Computed values

| Formula | Space group | Theory | Remark | Heat of formation [eV per atom] | experimental value |
|---|---|---|---|---|---|
| TiCu4Te4 | Amm2, no. 38 | r²SCAN | - | -0.24 | - |
| ordered Sc0.5Al0.5N | Pmn21, no. 31 | DFT-LDA | doubtful: it relaxed to a cell whose proportions differ from the given one's by over 8% | -1.89 | - |
| FeNiOF3 | P21, no. 4 | r2SCAN+rVV10 | - | -2.19 | - |
| CuLuTe2 | P2/m, no. 10 | r2SCAN+rVV10 | - | -0.96 | - |
| dicalcium ferrite | C2, no. 5 | r2SCAN+U+rVV10 | - | -2.34 | Ca2Fe2O5 (Pnma): formation enthalpy -2133.8 kJ/mol, or -2.4573 eV/atom (298 K) |
| niobium gallium carbide MAX phase | P63/mmc, no. 194 | WC | doubtful: it includes the strain energy of another functional's geometry | -0.61 | - |
| KHf3P4 | R-3m | r²SCAN | - | -1.19 | - |
| MnNiO3 | R3c, no. 161 | r2SCAN+rVV10 | - | -1.74 | - |